Simulation summary

With DFT-r2SCAN, we obtain for a neutral Ga vacancy in SrGaGe (P63/mmc) (Ga-rich) a formation enthalpy of 0.62 eV.

With DFT-r2SCAN, we obtain for NiAs-type CrSb a lightness (L*) of 76, a redness (a*) of -2, a CIE b* of 2 and a CIELAB chroma C* of 3.

With DFT-r2SCAN, we obtain for Co2NiPd (#129) a Co 3d contribution to N(EF) in states per eV per Co atom of 0.84, a Ni 3d contribution to N(EF) in states per eV per Ni atom of 0.61 and a Pd 4d contribution to N(EF) in states per eV per Pd atom of 0.43.

Calculations on RbAu3Si (#160) with PET-OMat-S (machine-learned potential) yield a lowest ω_opt(Γ) (< 0 if imaginary) of 30.04 cm⁻¹.

With DFT-r2SCAN, we obtain for NiRuSi (#62) an average imaginary part of the interband relative permittivity (800–2500 nm) of 36.

With DFT-r2SCAN, we obtain for SrAu2Si (#63) a DOS at the Fermi level (SOC included) of 0.32 per eV per atom.

With DFT-HSE06, we obtain for F on Te's site next to a vacancy of Cd in zinc-blende CdTe (F-43m) a metastable trap level Et − Ev (+/0) of 0.48 eV, a metastable trap depth Ec − Et (+/0) of 1.03 eV, a metastable trap level Et − Ev (0/−) of 0.19 eV and a metastable trap depth Ec − Et (0/−) of 1.32 eV.

Calculations on Be2Am2GeO7 (P-421m) with DFT-r2SCAN yield an average volume per atom of 11.7 Å3/atom.

With r2SCAN+rVV10, we obtain for In3GaSb4 (#215) a bulk modulus of 48 GPa.

With DFT-r2SCAN, we obtain for ScCr2Ga4 (#139) a magnitude of the Cr quadrupole coupling constant of 6.52 MHz, a highest nuclear quadrupole resonance frequency of chromium of 3.26 MHz, an electric field gradient Vzz at Ga of 3.68 ×10²¹ V/m², an asymmetry parameter of the electric field gradient at Ga of 0.61, a magnitude of the Ga quadrupole coupling constant of 15.2 MHz and a highest nuclear quadrupole resonance frequency of gallium of 8.08 MHz.

With DFT-r2SCAN, we obtain for lead substituting for aluminum in Al2O3 (#60) (on 1 of 16 sublattice sites) (remark: doubtful: differences from other cells or methods may come from unequal k-meshes, smearings or other settings) a largest local spin magnetic moment μ_spin of 0.216 μ_B.

When BeTe (F-43m) is measured, the refractive index is 2.65 (at 589 nm). Calculations on BeTe (F-43m) with r2SCAN0 (remark: of the electrons alone, at long wavelengths) yield an index of refraction (n) of 2.55 and a refractive index anisotropy (Δn) of 0.000.